Task: estimate the G0W0@r²SCAN (with r²SCAN's spin-orbit coupling added) result for SrSb2O(BO3)2 (space group P6_3/m, No. 176).
Answer: calculated least direct gap by G0W0 with spin-orbit coupling 4.83 eV and calculated excess of the least direct gap over the band gap by G0W0 with spin-orbit coupling 0.04 eV

Task: estimate the G0W0@r²SCAN (with r²SCAN's spin-orbit coupling added) result for Rb2ZrTe3 (space group P2_1/c, No. 14).
Answer: calculated least direct gap by G0W0 with spin-orbit coupling 0.93 eV and calculated excess of the least direct gap over the band gap by G0W0 with spin-orbit coupling 0.00 eV

Q: What does G0W0@r²SCAN (with r²SCAN's spin-orbit coupling added) give for Ba6Y2In4O15 (space group P2/c, No. 13)?
A: The calculated least direct gap by G0W0 with spin-orbit coupling is 3.96 eV and the calculated excess of the least direct gap over the band gap by G0W0 with spin-orbit coupling is 0.00 eV.

Q: What does G0W0@r²SCAN (with r²SCAN's spin-orbit coupling added) give for YAg3Se3 (space group R-3, No. 148)?
A: The calculated least direct gap by G0W0 with spin-orbit coupling is 1.56 eV and the calculated excess of the least direct gap over the band gap by G0W0 with spin-orbit coupling is 0.00 eV.